Simulation summary

[r2SCAN meta-GGA] epsilon-NiIn (P6/mmm): volume of the conventional unit cell (6 atoms) = 102.1 Å³
[CHGNet 0.3.0 (machine-learned potential)] Sn2AuCu3Ag2 (No. 6) (remark: doubtful: it relaxed to a cell whose proportions differ from the given one's by over 8%): volume of the conventional unit cell = 138.3 Å³, number of formula units Z = 1